Simulation summary

We ran HSE on Re2MnK3O9 [P-3m1] and found that its theoretical band gap in one spin channel is 2.11 eV.
When Fe3W(PO4)6 [R3] is calculated with HSE, the theoretical band gap in one spin channel is 4.05 eV.
When NiICl4 [C2/c] is calculated with HSE, the theoretical band gap in one spin channel is 3.01 eV.
We ran HSE on MnCs2I6 [Fm-3m] and found that its theoretical band gap in one spin channel is 3.30 eV.
When K3CeU3Te8 [R-3m] is calculated with HSE, the theoretical band gap in one spin channel is 2.35 eV.
When Mn3V3Se8 [R-3m] is calculated with HSE, the theoretical band gap in one spin channel is 2.47 eV.
We ran HSE on Li3Np3RuS8 [R-3m] and found that its theoretical band gap in one spin channel is 2.62 eV.